DFT results

compound, symmetry, method, remark, highest zone-center phonon frequency [cm⁻¹]
Pt3SnTe8, C2/m, rVV10, without LO-TO splitting, 154